Simulation summary

* tetragonal AsGa₂AlP₄ (P4̄m2): MACE-MPA-0 (machine-learned potential) unit cell volume (Z = 1) 174.2 Å³
* monoclinic V₁₈Li₂O₃₉ (C2/m): r2SCAN+U unit cell volume (Z = 2) 1336 Å³
* tetragonal CdZn₃Pt₂Pd₆ (I4mm): GGA-PBEsol unit cell volume (24 atoms) 347.9 Å³, volume per atom 14.49 Å³
* cubic Ir₃Gd (Pm3̄m): GGA-PBEsol unit cell volume (Z = 1) 64.90 Å³
* beta-sodium tetrahydroborate (P4₂/nmc): r2SCAN+D3 unit cell volume 103.2 Å³, number of formula units Z 2, volume per atom 8.600 Å³
* orthorhombic Nd₃AsSe₂ (Immm): r2SCAN+rVV10 unit cell volume (Z = 2) 319.3 Å³
* hexagonal Pb₃AgLa₅ (P6₃/mcm): r²SCAN unit cell volume (Z = 2) 587.0 Å³
* tetragonal ZrMg₂ (I4/mmm): r²SCAN unit cell volume (6 atoms) 133.9 Å³
* monoclinic SnZn₂Mg₂SiO₈ (C2/m): SevenNet-0 (machine-learned potential) unit cell volume 312.8 Å³, number of atoms in the cell 28
* trigonal AlIn₂P₃ (P3̄m1): GGA-PBE unit cell volume (Z = 1) 117.3 Å³, volume per atom 19.55 Å³
* triclinic KB₃S₅ (P1): MACE-MPA-0 (machine-learned potential) unit cell volume 194.2 Å³, number of atoms in the cell 9, volume per atom 21.58 Å³
* orthorhombic Ge₃Sn₂C₃ (Fmm2): GGA-PBEsol unit cell volume (Z = 4) 522.0 Å³
* tetragonal CrCa₂O₂Cl₂ (I4/mmm): GGA-PBE (remark: not the ground state) unit cell volume 238.4 Å³, number of formula units Z 2
* tetragonal Zn₂SeS (P4̄m2): GGA-PBEsol unit cell volume 83.13 Å³, number of formula units Z 1
* tetragonal Ni₂CaSi₂ (I4/mmm): GGA-PBEsol unit cell volume 148.9 Å³, number of formula units Z 2, volume per atom 14.89 Å³
* spinel magnesium scandium selenide: AM05 unit cell volume (56 atoms) 1377 Å³, volume per atom 24.58 Å³
* tetragonal Zn₂Au₂Ca (I4/mmm): r²SCAN unit cell volume (Z = 2) 198.8 Å³
* orthorhombic Al₂Ti (Cmmm): EAM (force field) unit cell volume 205.5 Å³, number of atoms in the cell 12
* Cd4Bi2O (I4/mmm): MACE-MPA-0 (machine-learned potential) unit cell volume (14 atoms) 338.1 Å³, volume per atom 24.15 Å³
* tetragonal GaIr₃Sb (P4/nmm): r²SCAN unit cell volume (Z = 2) 165.4 Å³
* Hf2NiCu3 (P4mm): r²SCAN unit cell volume (Z = 1) 87.66 Å³, volume per atom 14.61 Å³
* tetragonal InTcZr₂ (P4/mmm): r²SCAN unit cell volume (Z = 1) 79.76 Å³
* monoclinic Sn₃SSe₂ (C2/c): HSE unit cell volume (Z = 4) 627.4 Å³
* Ca4Al6O13 (I-43m): r²SCAN unit cell volume (Z = 2) 679.9 Å³
* monoclinic Y₂PbTe₄ (C2/m): r2SCAN+rVV10 unit cell volume (14 atoms) 503.6 Å³, volume per atom 35.97 Å³
* trigonal Cu₂NaKSe₂ (P3̄m1): DFT-LDA unit cell volume 123.4 Å³, number of atoms in the cell 6
* Cs2Li2TiS4 (P42/mcm): r2SCAN+rVV10 unit cell volume 479.7 Å³, number of atoms in the cell 18
* orthorhombic InAlGa₄Y₂N₈ (Amm2): GGA-PBEsol unit cell volume 421.8 Å³, number of formula units Z 2
* AlGa3O6 (Cm): GGA-PBEsol unit cell volume 204.8 Å³, number of formula units Z 2, volume per atom 10.24 Å³
* orthorhombic Cu₃Mg (Pmmn): r²SCAN unit cell volume 104.0 Å³, number of formula units Z 2, volume per atom 13.00 Å³
* tetragonal Ti₂Ge (I4/mcm): r²SCAN unit cell volume (Z = 4) 193.7 Å³
* BaMgBiTaO6 (F-43m): r²SCAN unit cell volume 518.8 Å³, number of atoms in the cell 40, volume per atom 12.97 Å³